Calculated properties

We ran optB88-vdW on LaPt4Ag (P-6m2) and found that its volume of the conventional unit cell is 117.4 Å³ and its number of formula units Z is 1. When Sc2AgCu2 (I4/mmm) is calculated with HSE06 hybrid DFT, the volume of the conventional unit cell (10 atoms) is 172.9 Å³. We ran r2SCAN meta-GGA on Ba2ZrO3 (Immm) and found that its volume of the conventional unit cell is 230.2 Å³ and its number of formula units Z is 2. We ran r2SCAN meta-GGA on MgSc7In8Te16 (C2/m) and found that its volume of the conventional unit cell (64 atoms) is 1954 Å³. When orthorhombic intermetallic TiWRu3Ni3 (#25) is calculated with GGA-PBEsol, the volume of the conventional unit cell (8 atoms) is 101.8 Å³ and the volume per atom is 12.72 Å³. When orthorhombic intermetallic ZrPtPdAu (#47) is calculated with r2SCAN+SOC, the volume of the conventional unit cell (4 atoms) is 67.75 Å³ and the volume per atom is 16.94 Å³. When Fe2RuGa (Fm-3m) is calculated with GGA-PBEsol, the volume of the conventional unit cell is 197.9 Å³ and the number of atoms in the cell is 16. When triclinic TcCCl7 (#2) is calculated with r2SCAN+rVV10, the volume of the conventional unit cell (18 atoms) is 422.6 Å³. When orthorhombic Re5Si (rhenium silicide) (#65) is calculated with AM05, the volume of the conventional unit cell is 170.3 Å³, the number of atoms in the cell is 12 and the volume per atom is 14.19 Å³. When tetragonal Fr5CuO2Po (#123) is calculated with r2SCAN meta-GGA, the volume of the conventional unit cell is 367.8 Å³ and the number of atoms in the cell is 9. When tetragonal intermetallic Tm2Ni2Sn (#127) is calculated with GGA-PBE, the volume of the conventional unit cell (10 atoms) is 191.6 Å³. We ran GGA-PBEsol on TaMoN2 (P3m1) and found that its volume of the conventional unit cell (4 atoms) is 49.22 Å³ and its volume per atom is 12.31 Å³.